DFT results

Within r²SCAN, HfP2S6 in Fdd2 is found to have a formation enthalpy of -0.80 eV atom⁻¹. Ca$_3$GeTe$_4$ in Pmn2$_1$, orthorhombic was studied in r2SCAN+rVV10, where its elastic constant C$_{11}$ equals 101 GPa, its elastic constant C$_{12}$ equals 10.8 GPa, its elastic constant C$_{13}$ equals 10.8 GPa, its elastic constant C$_{22}$ equals 90.3 GPa, its elastic constant C$_{23}$ equals 10.9 GPa and its elastic constant C$_{33}$ equals 90.8 GPa. Within r2SCAN with HSE06 band edges, a Zr atom occupying an Er lattice site (Zr$_\text{Er}$) in ErMoO$_4$Cl in C2/m, monoclinic (remark: further charges may be stable; 4f levels left out) is found to have an E(+/0) - E$_{VBM}$ of 2.33 eV and an E$_{CBM}$ - E(+/0) of 1.43 eV. Mg$_3$Cu$_3$Ga$_8$ intermetallic in Immm, orthorhombic was studied in r²SCAN, where its shear modulus G equals 36.6 GPa, its E-modulus equals 95.1 GPa, its Poisson's ratio (μ) equals 0.30, its density ρ equals 5.98 g/cm^3, its bulk modulus of elasticity equals 78.1 GPa and its A$_U$ equals 0.46. Within r²SCAN, Ga27As26N in F-43m is found to have a hull distance of 34 meV/atom, a cohesive energy of the solid of 3.32 eV atom⁻¹ and a density ρ of 5.32 g/cm^3. A randomly mixed alloy of Au(Al$_{0.238}$In$_{0.762}$)$_2$ in Fm-3m, cubic was studied in r²SCAN, where its formation enthalpy equals -0.31 eV atom⁻¹. Within r²SCAN, Sc$_5$MgPt$_6$ intermetallic in Immm, orthorhombic is found to have a zz component of the Mg electric-field-gradient tensor in its principal axis system of -0.16 ×10²¹ V/m², a Mg-site field-gradient asymmetry parameter of 0.16, a size of the Mg NMR quadrupolar coupling C$_Q$ of 0.769 MHz and a position of the highest-frequency peak in the magnesium NQR spectrum of 0.230 MHz. Within r²SCAN, K$_3$Cd$_4$F$_{12}$ (potassium cadmium fluoride) in Im-3, cubic is found to have a real part ε$_1$ of the complex permittivity for 633 nm light of 0.88 and an ε$_2$ at 633 nm of 0.40. Within r2SCAN+U, Na2MnOsO6 in I4/m is found to have an atomic volume of 10.9 Å³ per atom. Within r²SCAN, Sr$_2$SiO$_3$Cl$_2$ in I4/m, tetragonal (temp. 300 K) is found to have a frequency below which phonons contribute 50% of κ$_L$ in 100 nm grains of 46 cm-1 and a frequency below which phonons contribute 90% of κ$_L$ in 100 nm grains of 177 cm-1. Ca2InGaO5 in Cmc21 was studied in r²SCAN (remark: signs depend on the cell's orientation), where its SHG coefficient d$_{32}$ equals -2.22 pm/V, its SHG coefficient d$_{33}$ equals 0.67 pm/V and its SHG coefficient d$_{31}$ equals 0.42 pm/V. elpasolite (NH$_4$)$_2$NaCrF$_6$ was studied in r2SCAN+U, where its zz component of the Na electric-field-gradient tensor in its principal axis system equals 0.00 ×10²¹ V/m², its zz component of the Cr electric-field-gradient tensor in its principal axis system equals 0.00 ×10²¹ V/m², its zz component of the N electric-field-gradient tensor in its principal axis system equals 0.00 ×10²¹ V/m², its zz component of the H electric-field-gradient tensor in its principal axis system equals 3.24 ×10²¹ V/m², its H-site field-gradient asymmetry parameter equals 0.00 and its size of the H NMR quadrupolar coupling C$_Q$ equals 0.224 MHz. Within r²SCAN, ScPt$_9$Sb$_2$ (scandium platinum antimonide) in P4/mmm, tetragonal is found to have a real part ε$_1$ of the complex permittivity for 633 nm light of 15 and an ε$_2$ at 633 nm of 29. TmCu4Ag in F-43m, cubic was studied in r²SCAN, where its real part ε$_1$ of the complex permittivity for 633 nm light equals -1.4 and its ε$_2$ at 633 nm equals 22. Within rev-vdW-DF2, low-temperature covellite (copper(II) sulfide) is found to have a formation enthalpy of -0.24 eV atom⁻¹. Experiment gives CuS (covellite, P63/mmc) a formation enthalpy of -53.1 kJ/mol, or -0.275 eV/atom (298.15 K). Within r²SCAN, CuInW2O8 in C2/c (at 600 K) is found to have a phonon thermal conductivity of 1.9 W/mK, an isotopically pure lattice thermal conductivity of 1.9 W/mK, a polycrystalline lattice thermal conductivity (100 nm grain size) of 1.7 W/mK, a phonon thermal diffusivity of 0.58 mm²/s, a constant-volume heat capacity of 3.29 MJ/(m³ K) and a heat-capacity-weighted anharmonic linewidth (% of frequency) of 5.5.